| Formula | Space group | Case | Theory | Remark | Result | lab value |
|---|---|---|---|---|---|---|
| Ca11 O18 S1 Si4 | I4/mmm, no. 139 | - | DFT-HSE06 | - | computed minimum direct energy gap 5.03 eV; bandgap calculated with spin–orbit coupling (SOC) 5.03 eV | - |
| Bi1 Na1 O8 Te1 W1 | I$\bar{4}$, no. 82 | - | DFT-r2SCAN | - | minimum tungsten–oxygen bond distance d$_{min}$ 1.79 Å; minimum tellurium–oxygen bond distance d$_{min}$ 1.83 Å; minimum bismuth–oxygen bond distance d$_{min}$ 2.45 Å; minimum sodium–oxygen bond distance d$_{min}$ 2.48 Å | - |
| NASICON-type AgSn$_{2}$(PO$_{4}$)$_{3}$ | - | n-type carriers | r²SCAN with spin–orbit coupling | - | maximum S²σ/τ at 300 K 2.7 ×10¹⁰ W/(m K² s); maximum S²σ/τ at 600 K 7.4 ×10¹⁰ W/(m K² s); maximum S²σ/τ at 900 K 13 ×10¹⁰ W/(m K² s) | - |
| Fe1 Si3 | P2/m, no. 10 | - | DFT-r2SCAN | - | crystallographic density D$_{x}$ 4.38 g/cm^3; energy above the lowest-energy combination of other phases 85 meV per atom; cohesive energy 4.79 eV atom⁻¹; electronic density of states at the Fermi level N(E$_{F}$) 0.11 per eV per atom | - |
| CTe2 | Cmce | at 0.5 GPa | r²SCAN+D3(BJ) | - | G$_{H}$ 4.12 GPa; Hill-averaged Young's modulus 10.86 GPa; ν (Hill average) 0.319 | - |
| amorphous Ti$_{21.4}$La$_{10.9}$Si$_{2.8}$O$_{64.9}$ | - | - | r²SCAN+rVV10 | a learned potential made the glass | dens. 4.638 g/cm^3; Young's modulus E 99.563 GPa; average cation coordination number 5.971; mean bond distance 2.138 Å; formation energy -3.472 eV atom⁻¹ | - |
| Al1 P1 S4 | I$\bar{4}$, no. 82 | (001) in-plane biaxial strain of +1% | DFT-PBEsol | - | lowest zone-centre optic mode frequency (negative when imaginary) 100.4 cm-1; Tr(κ$_{L}$)/3 at 300 K 5.683 W/mK; phonon thermal conductivity κ$_{ph}$ in the plane normal to c at 300 K 5.367 W/mK; c-axis lattice thermal conductivity at 300 K 6.314 W/mK; lattice thermal conductivity (κ$_{xx}$ + κ$_{yy}$ + κ$_{zz}$)/3 at 300 K with one isotope per element 5.721 W/mK | - |
| Ba1 Cu1 Ge1 Sr1 | R3m, no. 160 | - | r²SCAN+rVV10 | - | PDOS(E$_{F}$) of barium 5d orbitals per eV per atom of Ba 0.72; PDOS(E$_{F}$) of strontium 4d orbitals per eV per atom of Sr 0.50; PDOS(E$_{F}$) of copper 3d orbitals per eV per atom of Cu 0.13; PDOS(E$_{F}$) of germanium 4s orbitals per eV per atom of Ge 0.017; PDOS(E$_{F}$) of germanium 4p orbitals per eV per atom of Ge 0.67 | - |
| Ir3 Si1 | I4/mcm, no. 140 | - | PET-MAD-S 1.6 (machine-learned potential) | - | E$_{f}$ -0.40 eV atom⁻¹ | formation enthalpy = -36.7 kcal/mol (298 K) |
| Ag1 Au4 Ca1 In2 | R$\bar{3}$m, no. 166 | - | DFT-r2SCAN | - | perceptual lightness L* 87; colour parameter a* 6; CIELAB yellow-blue coordinate b* 5; chroma C* 8 | - |
| Ca3 Pt2 Si4 | C2/m, no. 12 | - | DFT-r2SCAN | - | interband ε$_{2}$ at 0.5 eV 41; interband ε$_{2}$ at 0.75 eV 30; interband ε$_{2}$ at 1 eV 23; interband ε$_{2}$ at 1.25 eV 20; interband ε$_{2}$ at 1.5 eV 17; interband ε$_{2}$ at 2 eV 12 | - |
| Mn2 Na2 O6 Pd1 | C2/m, no. 12 | - | r²SCAN+U | - | E$_{f}$ -1.66 eV atom⁻¹ | - |
| Ag3 Ba2 Bi4 Zn1 | P$\bar{4}$m2, no. 115 | - | r²SCAN+rVV10 | - | average interband dielectric loss factor ε″ over the 800–2500 nm band 16 | - |
| VCoNiPt | Pmmm | - | r²SCAN with spin–orbit coupling | - | orbital moment μ$_{L}$ of Pt for b-axis magnetisation 0.039 μ_B | - |
| C$_{16}$H$_{24}$N$_{6}$O$_{6}$S$_{2}$ | P$\bar{1}$, no. 2 | - | r²SCAN+rVV10 | - | computed minimum direct energy gap 4.37 eV | - |
| Pd1 Y1 Zn4 | R3m, no. 160 | - | SevenNet-l3i5 (machine-learned potential) | without LO-TO splitting | ω$_{max}$(Γ) 260 cm-1 | - |
| Cu1 F4 K2 | Cmce, no. 64 | (001) surface, terminated by F over K$_{2}$CuF$_{2}$ | DFT-r2SCAN | - | vertical relaxation of surface fluorine (negative towards the centre of the slab) -0.17 Å | - |
| Ge1 Ti1 Zn2 | P4/mmm, no. 123 | - | DFT-r2SCAN | - | modulus of rigidity 70 GPa; elastic modulus 176 GPa | - |
| As6 B1 Ga3 In2 | Pmm2, no. 25 | - | DFT-r2SCAN | - | a 3.978 Å; cell length b 3.978 Å; c-axis lattice parameter 17.36 Å | - |
| Pd4 Sr2 Zn5 | Fmmm, no. 69 | Mg replacing Zn (MgZn) (site 3 of 3), on 1 of 15 sublattice sites | DFT-r2SCAN | - | density of states within about 0.4 eV of the Fermi energy 0.341 states/eV per atom | - |
| Y3Co2Ga9 | Immm | - | DFT-r2SCAN | - | ⟨q$_{Bader}$⟩(Y) 1.59 e; ⟨q$_{Bader}$⟩(Co) -0.39 e; ⟨q$_{Bader}$⟩(Ga) -0.44 e | - |
| Ga1 Se4 Ta4 Te4 | F$\bar{4}$3m, no. 216 | - | r²SCAN+rVV10 | - | mean Bader basin volume V$_{Bader}$ of Ga 17.3 Å^3; mean Bader basin volume V$_{Bader}$ of Ta 15.1 Å^3; mean Bader basin volume V$_{Bader}$ of Te 32.6 Å^3; mean Bader basin volume V$_{Bader}$ of Se 28.8 Å^3 | - |
| Sc5AlSn3 | P63/mcm | - | DFT-r2SCAN | - | intraband plasma frequency 2.57 eV; RMS Fermi velocity 2.52 ×10⁵ m/s; ρλ 19.9 ×10⁻¹⁶ Ω m²; minimum plasma energy ħω_p 2.02 eV; max. plasma freq. 3.41 eV; ρλ product along the best axis 11.5 ×10⁻¹⁶ Ω m² | - |
| Ag2 Se6 Ta1 V2 | C2/m, no. 12 | - | DFT-r2SCAN | - | m$_{e}$* (7° from a*) 1.9 m0; electron effective mass along the b axis 3.2 m0; electron effective mass m$_{e}$* at 7° from c 6.3 m0 | - |
| N2 Ra1 | C2/c, no. 15 | - | DFT-HSE06 | - | size of the largest magnetic moment inside any nitrogen atomic sphere 0.26 μ_B | - |
| Ir1 Rh6 Sc1 | P4/mmm, no. 123 | - | DFT-r2SCAN | - | g(E$_{F}$) 0.99 per eV per atom | - |
| LiTaIrIn | F-43m | carriers: holes | a model fitted to full electron-phonon transport (PBEsol, on bands fitted to HSE06's, with spin-orbit coupling) | - | peak directionally averaged thermoelectric power factor for holes, predicted by a model fit to full matrix elements 50 μW/(cm K²) | - |
| LiIrCl6 | C2 | - | DFT-HSE06 | - | computed electronic band gap 0.81 eV | - |
| Fe1 Ni1 O4 Sn1 | Imma, no. 74 | neutral missing Fe atom (VFe), 28-atom host supercell | DFT-PBEsol | - | density of states within about 0.4 eV of the Fermi energy 0.323 states/eV per atom; spin polarization ratio near the Fermi energy -76.23 %; total spin magnetic moment of the cell 6.007 μ_B; largest local magnetic moment (spin contribution) 3.455 μ_B | - |
| As3 Sc4 Se1 | Cmmm, no. 65 | - | DFT-r2SCAN | - | phonon energy ħω below which 50% of the resistivity ρ(77 K) arises 23 meV | - |
| Bi2 O9 Ra3 Sr1 | P$\bar{3}$m1, no. 164 | - | DFT-r2SCAN | - | n-type DOS effective mass 0.24 m0; conduction-band effective DOS at 300 K 2.9e+18 cm^-3; splitting between the lowest and second-lowest conduction bands 4.14 eV; valence-band hole effective mass 2.9 m0; m$_{dh}$* 8.4 m0; effective density of states for holes at T = 300 K 6.1e+20 cm^-3 | - |
| MgZn3Te4 | P-4m2 | - | DFT-r2SCAN | - | lowest zone-centre optic mode frequency (negative when imaginary) 44.12 cm-1; Tr(κ$_{L}$)/3 at 300 K 12.78 W/mK; phonon thermal conductivity κ$_{ph}$ in the plane normal to c at 300 K 13.88 W/mK; c-axis lattice thermal conductivity at 300 K 10.57 W/mK; lattice thermal conductivity (κ$_{xx}$ + κ$_{yy}$ + κ$_{zz}$)/3 at 300 K with one isotope per element 13.23 W/mK | - |